DFT results

Q: What does r2SCAN give for Y2Fe2Al (space group P4/mbm)?
A: The magnitude of e²qQ/h at the Al site is 6.65 MHz and the max. NQR freq. (Al) is 1.99 MHz.

Task: estimate the HSE06+SOC result for free carriers (electrons) in calcium thiogallate (space group Cccm).
Answer: maximum power factor per unit relaxation time (PF/τ) at 300 K 12 ×10¹⁰ W/(m K² s), maximum power factor per unit relaxation time (PF/τ) at 600 K 26 ×10¹⁰ W/(m K² s) and maximum power factor per unit relaxation time (PF/τ) at 900 K 35 ×10¹⁰ W/(m K² s)

Q: What does HSE06 give for lanthanum disilicate (space group C2/m)?
A: The theoretical lowest direct band-gap energy E_dir is 6.370 eV.

Q: What does AM05 give for zinc arsenide (space group P42/nmc)?
A: The formation energy from the elements is -0.10 eV atom⁻¹.
In the lab, it shows a formation enthalpy of -136 kJ/mol.

Q: What does r2SCAN give for Ca5LaMg6 (space group Immm)?
A: The shear modulus is 15.7 GPa, the Young's modulus E is 39.6 GPa, the Poisson ratio (ν) is 0.26, the theoretical density is 2.13 g cm⁻³, the bulk modulus is 27.5 GPa and the A_U is 3.3.

Task: estimate the strained cells' levels (r²SCAN, without spin-orbit coupling) result for La2GeI2 (space group R-3m) (temperature: 900, bands: hse06, carriers: electrons, doping: 19).
Answer: electron deformation potential 2.1 eV

Q: What does r²SCAN+rVV10 give for Hf5PtBi2 (space group I4/mcm)?
A: The mean atomic volume is 21.4 Å^3/atom.

Q: What does r2SCAN give for gallium (space group Cmmm)?
A: The formation energy from the elements is 0.13 eV atom⁻¹.

Q: What does r²SCAN+U and HSE06 give for CaLa2CrO6 (space group P-1)?
A: The maximum polar LO phonon wavenumber is 717 1/cm.

Task: estimate the HSE06 result for the F–C complex (F_i–C_O) in bixbyite indium oxide (remark: C_O–F_i(+3) can rearrange into a lower defect; C_O–F_i(+3) may not be converged).
Answer: net spin magnetic moment m_s at defect charge +3 0 μ_B

Task: estimate the r2SCAN result for CsNdO2 (space group P63/mmc).
Answer: formation energy from the elements -2.77 eV atom⁻¹

Task: estimate the r²SCAN+U result for CaMo2O4 (space group Pmmn) (for T = 300 K).
Answer: a-axis lattice thermal conductivity of a single 100 nm grain 6.7 W m-1 K-1, lattice thermal conductivity κ_L of an individual 100 nm crystallite along the b axis 3.7 W m-1 K-1 and single-grain lattice thermal conductivity κ_l (c axis, 100 nm grain) 9.8 W m-1 K-1

Task: estimate the r2SCAN result for LaCu11Ga (space group C2/m).
Answer: plasma frequency ω_p 4.31 eV, √⟨v_F²⟩ 5.48 ×10⁵ m/s, figure of merit ρ_0λ 15.5 ×10⁻¹⁶ Ω m², lowest plasma frequency ω_p 3.56 eV, largest intraband plasma frequency 4.66 eV and resistivity–mean free path product along the best axis 13.5 ×10⁻¹⁶ Ω m²

Task: estimate the r²SCAN+rVV10 result for amorphous Si52Al48 oxynitride with 16% N (remark: a learned potential made the glass).
Answer: harmonic specific heat at 500 K 0.988 J/g·K and harmonic specific heat at 600 K 1.05 J/g·K

Q: What does r2SCAN give for NbMoS3 (space group P21/m)?
A: The V_zz at the Nb nucleus is -3.14 ×10²¹ V/m², the (V_xx − V_yy)/V_zz at the Nb site is 0.27, the magnitude of e²qQ/h at the Nb site is 24.3 MHz, the max. NQR freq. (Nb) is 4.02 MHz, the V_zz at the Mo nucleus is -9.43 ×10²¹ V/m² and the (V_xx − V_yy)/V_zz at the Mo site is 0.14.

Task: estimate the HSE06 result for SrAl2S4 (space group I422).
Answer: theoretical VBM–CBM gap 4.95 eV